| formula | case | method | energy with respect to the main interfacial site when replacing aluminum in the first atomic layer of In<sub>0.5</sub>Al<sub>0.5</sub>As [eV] | energy at the In site in bulk In<sub>0.5</sub>Al<sub>0.5</sub>As relative to the main interface site [eV] | energy at the Al site in bulk In<sub>0.5</sub>Al<sub>0.5</sub>As relative to the main interface site [eV] |
|---|---|---|---|---|---|
| B in place of Al, Ga or In at the interface of In0.5Al0.5As on In0.5Ga0.5As(001) | 1.44×10¹⁴ per cm² | r2SCAN | 0.05 | 0.19 | 0.09 |